First-principles data

Ti₃V₃C₄Si₂ (P3m1) by GGA-PBEsol => enthalpy of formation -0.77 eV atom⁻¹
NiAs-type VP (P63/mmc) by r²SCAN => enthalpy of formation -0.92 eV atom⁻¹; vs experimental value: formation enthalpy -255.2 kJ/mol (298 K, relative to red phosphorus)
CoNi₂Al (R3̄m) by HSE => enthalpy of formation -0.16 eV atom⁻¹
C₁₅H₈F₃NO₂ (Cc) by r²SCAN+rVV10 => enthalpy of formation -0.36 eV atom⁻¹
Hf₅CN₄ (I4/m) by r²SCAN => enthalpy of formation -1.80 eV atom⁻¹
Hf9W4S (P63/mmc) by r²SCAN => enthalpy of formation -0.31 eV atom⁻¹
rock-salt ThC by BEEF-vdW => enthalpy of formation -0.32 eV atom⁻¹; vs experimental value: formation enthalpy -125.6 kJ/mol (298 K)
ZrSi₂ (P6₄22) by SCAN (remark: doubtful: it includes the strain energy of another functional's geometry) => enthalpy of formation -0.49 eV atom⁻¹; vs experimental value: ZrSi2 (Cmcm): formation enthalpy -162 kJ/mol
ordered InP₀.₅Sb₀.₅ (P3m1) by r²SCAN+D4 (remark: doubtful: it includes the strain energy of another functional's geometry) => enthalpy of formation -0.22 eV atom⁻¹
Ga7Se10 (C2) by r²SCAN+rVV10 => enthalpy of formation -0.66 eV atom⁻¹
Li2CaGeSe4 (I-42m) by r²SCAN => enthalpy of formation -1.24 eV atom⁻¹
CsRb₂PF₆ (R3) by WC (remark: doubtful: it includes the strain energy of another functional's geometry) => enthalpy of formation -2.47 eV atom⁻¹